Simulation summary

1. Na3Ac2NpTe6 (C2/m): r2SCAN+rVV10 effective mass of holes at 6° to the ab-plane normal 1.4 mₑ, b-axis hole effective mass 5.3 mₑ, hole effective mass at 6° from the a axis 9.6 mₑ
2. TlSbP2Se6 (P2_1): r2SCAN+rVV10 effective mass of holes normal to the (100) plane 1.1 mₑ, b-axis hole effective mass 1.4 mₑ, hole effective mass along [001] 3.0 mₑ
3. EuInI3 (Cmcm): r2SCAN+rVV10 hole eff. mass (a direction) 18 mₑ, hole effective mass along [001] 32 mₑ
4. BaBiNbO6 (P-31c): DFT (r2SCAN) in-plane (ab) hole effective mass 12 mₑ, hole effective mass along [001] 7.0 mₑ
5. C6H26N4O10S2 (P-1): r2SCAN+rVV10 hole eff. mass (2° from [101]) 22 mₑ, effective hole mass at 10 degrees from the direction perpendicular to the a–c plane 33 mₑ
6. C8H24As6BiN2RbS12 (R-3): r2SCAN+rVV10 in-plane (ab) hole effective mass 3.8 mₑ
7. InAl3(BO3)4 (R32): DFT (r2SCAN) in-plane (ab) hole effective mass 7.2 mₑ
8. InSeCl (P2_1/c): r2SCAN+rVV10 hole effective mass at 2° from the a axis 1.2 mₑ, effective mass of holes at 2° to the ab-plane normal 7.9 mₑ, b-axis hole effective mass 14 mₑ